Calculated properties

Within r2SCAN meta-GGA, D022 tantalum trialuminide (space group #139) is found to have a formation energy of -0.37 eV per atom. Measurements on TaAl3 (I4/mmm) find a formation enthalpy of -26.1 kcal/mol (298 K).

triclinic Cu2GaInS3Te (space group #1) was studied in strained cells' levels (r2SCAN, without spin-orbit coupling), where its holes' deformation potential equals 1.8 eV.

The Mössbauer hyperfine parameters of 193Ir in orthorhombic AlB3Ir4 (space group #47) was studied in r2SCAN meta-GGA, where its mean isomer shift against Ir metal equals -0.39 mm/s.

Within r2SCAN+rVV10, CaLa2InO (space group P4/mmm) is found to have an electrons per atom (filled shells, La 5d) of 2.1, a band centre from the Fermi level (filled shells, La 5d) of -2.04 eV, an electrons per atom (filled shells, La 4f) of 0.1, a band centre from the Fermi level (filled shells, La 4f) of -2.63 eV, an electrons per atom (filled shells, In 5s) of 1.2 and a band centre from the Fermi level (filled shells, In 5s) of -5.45 eV.

Within HISS, AlB2-type chromium diboride (sheared by +2.25% between the [1-100] and [11-20] axes) is found to have a net magnetic moment of 0.79 μB per atom.

Within HSE06 hybrid DFT, AlInP2(112) [zincblende (110)]/zinc silicon arsenide (110), fit 3 (remark: not checked against measurements) is found to have a valence offset (film less substrate) of -0.46 eV and a conduction offset (film less substrate) of 0.03 eV.

C on As's site next to Cu on Ga's site in zinc-blende GaAs (space group F-43m) was studied in HSE06 hybrid DFT, where its net spin moment (charge -2) equals 1 μB and its net spin moment (charge -3) equals 0 μB.

perovskite O3TmV was studied in r2SCAN+U (remark: 4f levels left out), where its energy above hull equals 0.0 meV/atom, its density equals 8.17 g/cm³ and its net moment without 4f moments equals 0.00 μB per formula unit.

tetragonal AgBaGeNaS4 (space group #82) was studied in r2SCAN meta-GGA, where its distance to the next valence band equals 1.02 eV.

tetragonal Ni4Rh4Zn (space group #139) was studied in r2SCAN meta-GGA, where its site moments (Ni) equals 0.88 μB and its site moments (Rh) equals 0.95 μB.

Within DFT (PBEsol), a P-for-N substitution (P(N)) (next to 3 Mo and 2 Zr) in hexagonal MoN2Zr (space group #187) (1 in every 16 substituted) is found to have a substitution energy of 1.64 eV.

Within r2SCAN meta-GGA, Ba8Pd5Ag (space group I-4) is found to have a resistivity times mean free path along worst axis of 38.2 ×10⁻¹⁶ Ω m².

Within r2SCAN+rVV10, zirconium triselenide monolayer supported on graphite is found to have a unrelaxed work of separation of 0.299 J/m², a spacing of 3.52 Å, a work function of the contact of 4.52 eV and a change of vacuum level on adding the sheet of 0.397 eV.

Within HSE06 hybrid DFT, Ca4Sn3O10 (space group I4/mmm) is found to have a theoretical band gap of 3.87 eV.

The (10-10) surface of Nb3W2Mo4 (space group P-3m1) (7.8 Å film) was studied in r2SCAN meta-GGA, where its density of states within about 0.2 eV of the Fermi level equals 0.843 states/eV per atom.

rhombohedral P4SSe3Y8 (space group #166) was studied in r2SCAN meta-GGA, where its interband ε2 (0.5 eV) equals 4.6, its interband ε2 (0.75 eV) equals 1.5, its interband ε2 (1 eV) equals 4.0, its interband ε2 (1.25 eV) equals 5.4, its interband ε2 (1.5 eV) equals 2.5 and its interband ε2 (2 eV) equals 1.2.

Within PBEsol+U, manganochromite (manganese chromite) (remark: without LO-TO splitting) is found to have a highest zone-center phonon frequency of 666 cm⁻¹.

Conduction electrons in olivine-type GeMg2S4 was studied in HSE06+SOC, where its Seebeck coefficient at 600 K (doping 1e+18 per cm³) equals -591 μV/K, its Seebeck coefficient at 600 K (doping 1e+19 per cm³) equals -394 μV/K, its Seebeck coefficient at 600 K (doping 1e+20 per cm³) equals -208 μV/K and its Seebeck coefficient at 600 K (doping 1e+21 per cm³) equals -63 μV/K.

Rb3ScBi2 (space group Ibam) was studied in r2SCAN+rVV10, where its theoretical least direct gap with spin-orbit coupling equals 0.59 eV.

A Ge-for-Zr substitution neighboring a N-for-O substitution (Ge(Zr)–N(O)) in monoclinic zirconia (space group #14) was studied in HSE06 hybrid DFT (remark: the host may rearrange around Ge_Zr–N_O(+7); Ge_Zr–N_O(+7) may not be converged), where its metastable transition level above valence band (+7/+6) equals 1.12 eV and its metastable transition level below conduction band (+7/+6) equals 4.08 eV.

orthorhombic AuS3Y4 (space group #65) was studied in r2SCAN meta-GGA, where its electrons per atom (filled shells, Y 4d) equals 2.2, its band centre from the Fermi level (filled shells, Y 4d) equals -3.23 eV, its electrons per atom (filled shells, Au 5d) equals 9.5, its band centre from the Fermi level (filled shells, Au 5d) equals -5.42 eV, its electrons per atom (filled shells, S 3p) equals 4.7 and its band centre from the Fermi level (filled shells, S 3p) equals -5.08 eV.

LiTl2TiBr6 (space group C2/m) was studied in r2SCAN+U+rVV10, where its energy above hull equals 0.0 meV/atom, its density equals 5.57 g/cm³ and its formation energy with spin-orbit coupling equals -1.265 eV/atom.

cubic AlCr2Te4 (space group #227) was studied in r2SCAN+rVV10, where its field gradient Vzz (Al) equals 0.00 ×10²¹ V/m², its field gradient Vzz (Cr) equals -0.52 ×10²¹ V/m², its field gradient's asymmetry (Cr) equals 0.00, its quadrupole coupling size (Cr) equals 1.90 MHz, its highest NQR line (Cr) equals 0.949 MHz and its field gradient Vzz (Te) equals 21.1 ×10²¹ V/m².

LuOsB4 (space group Pbam) was studied in r2SCAN meta-GGA, where its field gradient Vzz (Lu) equals 8.50 ×10²¹ V/m², its field gradient's asymmetry (Lu) equals 0.41, its quadrupole coupling size (Lu) equals 717 MHz and its highest NQR line (Lu) equals 151 MHz.